Computed values

When a film of tetragonal LaOCl (001) on hexagonal WN (10-10) is calculated with r2SCAN+rVV10 (remark: an idealized interface; this method failed its lab check), the inverse interface capacitance with frozen ions is 7.0 m²/F and the added equivalent oxide thickness with frozen ions is 2.4 Å. When a film of tetragonal ZrO2 (101) on fcc Pt (111) is calculated with r2SCAN+rVV10 (remark: an idealized interface; this method failed its lab check), the inverse interface capacitance with frozen ions is 0.0 m²/F and the added equivalent oxide thickness with frozen ions is 0.0 Å. When P4/nmm LaOF(001) on Fm-3m TaN(100) is calculated with r2SCAN+rVV10 (remark: an idealized interface; this method failed its lab check), the inverse interface capacitance with frozen ions is -0.4 m²/F and the added equivalent oxide thickness with frozen ions is -0.1 Å.